{"formula": "CsTbMgTe3 (cesium terbium magnesium telluride)", "sg": "Cmcm, #63", "xc": "r2SCAN+rVV10", "cell volume per atom [Å^3/atom]": 37.2}